{"formula": "NiTeO3", "sg": "Pnma", "xc": "PBE+U", "total spin moment [μB per formula unit]": 0.00}
{"formula": "AcUC2H", "sg": "Imma", "xc": "PBE", "net moment per formula unit [μB]": 0.00}
{"formula": "Ba5C2F2", "sg": "Cm", "xc": "r2SCAN", "remark": "the magnetic order is undecided", "total spin moment [μB/formula unit]": 0.25}
{"formula": "Hf2SnSiO8", "sg": "I-42m", "xc": "r2SCAN", "net moment [μB/formula unit]": 0.00}
{"formula": "Sr2CrO3Cl", "sg": "P4/nmm", "xc": "r2SCAN+U", "total magnetic moment [μB per formula unit]": 0.00}
{"formula": "ThTcSi", "sg": "P4/nmm", "xc": "PBEsol", "net moment per formula unit [μB]": 0.00}
{"formula": "Cu3MoCl6", "sg": "P31m", "xc": "r2SCAN+rVV10", "net moment [μB/formula unit]": 3.0}
{"formula": "Co3Si2", "sg": "P-6m2", "xc": "r2SCAN+rVV10", "remark": "another spin order may be lower", "total magnetic moment per formula unit [Bohr magnetons]": 2.41}
{"formula": "LaHBr", "sg": "R-3m", "xc": "vdW-DF-cx", "net magnetic moment [μB per formula unit]": 0.00}
{"formula": "Rb2KI2", "sg": "P3m1", "xc": "rev-vdW-DF2", "magnetic moment [μB/formula unit]": 0.00}
{"formula": "α-TiNBr", "xc": "vdW-DF3-opt2", "total spin moment [μB/formula unit]": 0.00}
{"formula": "Pd3Pt3Ga2Si", "sg": "P-62m", "xc": "PBE", "total magnetic moment [μB per formula unit]": 0.00}
{"formula": "Sr3PoO6", "sg": "P2_1/c", "xc": "r2SCAN", "net magnetic moment [μB/formula unit]": 0.00}
{"formula": "Ba5La", "sg": "Cm", "xc": "r2SCAN", "magnetic moment [μB/formula unit]": 0.83}
{"formula": "PuSe2", "sg": "P4/nmm", "xc": "LDA", "magnetic moment [μB per formula unit]": 4.93}
{"formula": "cotunnite-type CaF2", "xc": "PBE", "magnetic moment per formula unit [μB]": 0.00}
{"formula": "Ca3Pt4Al7", "sg": "C2/m", "xc": "r2SCAN", "net magnetic moment [μB/formula unit]": 0.00}
{"formula": "MnFe2Co", "sg": "R-3m", "xc": "BEEF-vdW", "remark": "another spin order may be lower", "magnetic moment [μB per formula unit]": 9.51}
{"formula": "Cs3K2NpF9", "sg": "P-3m1", "xc": "r2SCAN+U", "magnetic moment per formula unit [μB]": 3.0}
{"formula": "Lu3Cu6ScIn2O12", "sg": "P-31m", "xc": "r2SCAN+U", "net magnetic moment [μB per formula unit]": 0.00}
{"formula": "Li3(BF4)F2", "sg": "P2_1/m", "xc": "PBE", "magnetic moment [μB/formula unit]": 0.00}
{"formula": "PdCrO4", "sg": "Cmmm", "xc": "HSE06", "remark": "other calculations of this phase find no net moment", "total magnetic moment per formula unit [Bohr magnetons]": 2.00}
{"formula": "TmZn", "sg": "Pm-3m", "xc": "r2SCAN", "remark": "another spin order may be lower", "total magnetic moment per formula unit [Bohr magnetons]": 1.57}
{"formula": "La4Fe2As3O4", "sg": "I4/mmm", "xc": "r2SCAN", "magnetic moment [μB per formula unit]": 0.00}